{"formula": "AsGd3Se2", "sg": "Immm, orthorhombic", "xc": "DFT-r2SCAN", "total spin moment per formula unit [μB]": 0.00}
{"formula": "Ca4Sb2O", "sg": "P21/m", "xc": "r2SCAN+rVV10", "net magnetic moment per formula unit [μB]": 0.00}
{"formula": "Mg12ZrAl16", "sg": "I-43m", "xc": "DFT-PBEsol", "net moment per formula unit [μB]": 0.00}
{"formula": "ReRhSb2Te2", "sg": "P21, monoclinic", "xc": "DFT-r2SCAN", "total spin moment per formula unit [μB]": 0.00}
{"formula": "AlCs2Ge2Mg", "sg": "P-4m2, tetragonal", "xc": "DFT-r2SCAN", "total magnetic moment [μB/formula unit]": 0.00}
{"formula": "orthorhombic O3TiY", "xc": "r2SCAN+U", "magnetic moment per formula unit [μB]": 1.0}
{"formula": "CdNa2PbS4", "sg": "I-4, tetragonal", "xc": "DFT-r2SCAN", "magnetic moment [μB per formula unit]": 0.00}
{"formula": "Ba7O21Ta6", "sg": "P63/mmc, hexagonal", "xc": "r2SCAN+rVV10", "magnetic moment per formula unit [μB]": 0.00}
{"formula": "europium telluride (EuTe)", "sg": "P63/mmc, hexagonal", "xc": "DFT-PBE", "total spin moment [μB per formula unit]": 7.0}
{"formula": "Ba5FeCr2O8", "sg": "Pmmm", "xc": "r2SCAN+U", "magnetic moment [μB per formula unit]": 0.00}
{"formula": "NiCuF6", "sg": "R-3", "xc": "DFT-r2SCAN", "remark": "doubtful", "net magnetic moment [μB per formula unit]": 1.00}
{"formula": "CdGeO3Zn", "sg": "P21/c, monoclinic", "xc": "DFT-r2SCAN", "total magnetic moment per formula unit [μB]": 0.00}
{"formula": "PbScTi", "sg": "I4/mmm, tetragonal", "xc": "DFT-PBE", "magnetic moment per formula unit [μB]": 1.40}
{"formula": "murdochite-type Ni6MnO8", "sg": "Fm-3m", "xc": "DFT-PBE", "remark": "not the ground state", "total spin moment [μB/formula unit]": 13.66}
{"formula": "K3S3Sn", "sg": "C2/m, monoclinic", "xc": "r2SCAN+rVV10", "net magnetic moment [μB per formula unit]": 0.00}
{"formula": "Tl5Cd2Te5", "sg": "C2/m", "xc": "r2SCAN+rVV10", "total spin moment per formula unit [μB]": 0.00}